DFT results

Calculations on MgV2O6 [C2/c] with r2SCAN+U yield a magnetic moment per formula unit of 0.00 μB.
With DFT-PBE, we obtain for TbNiGa [P-62m, hexagonal] (remark: 4f moments left out) a magnetic moment per formula unit of 0.00 μB.